First-principles data

We ran r²SCAN on Hf6PtAlSb [P-6] and found that its unit cell volume (Z = 1) is 185.9 Å³.
We ran PET-OMAD-S (machine-learned potential) on Ga6InAlN8 [P-42m] and found that its unit cell volume is 187.7 Å³ and its number of formula units Z is 1.
We ran r²SCAN on NbPdTi2 [Fm-3m] and found that its unit cell volume is 255.8 Å³ and its number of atoms in the cell is 16.
When GaP is calculated with PET-MAD-S 1.6 (machine-learned potential), the unit cell volume is 161.8 Å³, the number of atoms in the cell is 8 and the volume per atom is 20.22 Å³.
When CoN2W [P63/mmc] is calculated with r²SCAN, the unit cell volume is 77.20 Å³ and the number of atoms in the cell is 8.
When LaPd2Al3 [P6/mmm] is calculated with r²SCAN+rVV10, the unit cell volume (6 atoms) is 110.5 Å³.
We ran r²SCAN on Rb2S4W [Pnma] and found that its unit cell volume is 870.2 Å³ and its number of atoms in the cell is 28.
We ran r²SCAN+rVV10 on AgCsS4W [P21/m] and found that its unit cell volume is 393.5 Å³ and its number of atoms in the cell is 14.
We ran r²SCAN+rVV10 on Ge3Mo2O12 [C2/c] and found that its unit cell volume (Z = 4) is 708.6 Å³.
We ran rev-vdW-DF2 on Br2MoO2 [Fmm2] and found that its unit cell volume (Z = 4) is 452.4 Å³.
We ran PET-MAD-S 1.6 (machine-learned potential) on BaSi2 [C2/m] and found that its unit cell volume is 310.4 Å³ and its number of formula units Z is 4.
We ran r²SCAN on O2Sc2Se [P63/mmc] and found that its unit cell volume (10 atoms) is 143.0 Å³.
When GeSi2 [P3m1] is calculated with GGA-PBEsol, the unit cell volume is 125.9 Å³, the number of formula units Z is 2 and the volume per atom is 20.99 Å³.
When Al2N4ScY [Pm] is calculated with GGA-PBEsol, the unit cell volume is 105.2 Å³, the number of atoms in the cell is 8 and the volume per atom is 13.14 Å³.
When C3NbWZr [P3m1] is calculated with MACE-MPA-0 (machine-learned potential), the unit cell volume (Z = 1) is 69.14 Å³.
We ran r²SCAN on Al2Mg3SiY3 [P-6] and found that its unit cell volume (Z = 1) is 205.8 Å³.
When HfTe8W [P422] is calculated with MACE-MPA-0 (machine-learned potential), the unit cell volume (Z = 1) is 300.7 Å³.
When Ni2RhZn2 [C2/m] is calculated with r²SCAN, the unit cell volume (Z = 2) is 121.6 Å³ and the volume per atom is 12.16 Å³.
When Cs2LuS4Tm [P-3m1] is calculated with r²SCAN+rVV10, the unit cell volume (Z = 1) is 219.4 Å³ and the volume per atom is 27.42 Å³.
We ran PBE0-1/3 on CsKMgS4Sn [I222] and found that its unit cell volume is 447.2 Å³ and its number of atoms in the cell is 16.
When CaCl2-type CaBr2 [Pnnm] is calculated with GGA-PBEsol, the unit cell volume (Z = 2) is 192.0 Å³ and the volume per atom is 31.99 Å³.
We ran r²SCAN+rVV10 on Ge3PdSr3 [C2/m] and found that its unit cell volume is 734.7 Å³ and its number of formula units Z is 4.
We ran TPSS on AsPRh2Ti2 [P-4m2] and found that its unit cell volume is 97.54 Å³ and its number of atoms in the cell is 6.
We ran r²SCAN+rVV10 on LiBaInSb2 [I-4m2] and found that its unit cell volume is 297.5 Å³, its number of formula units Z is 2 and its volume per atom is 29.75 Å³.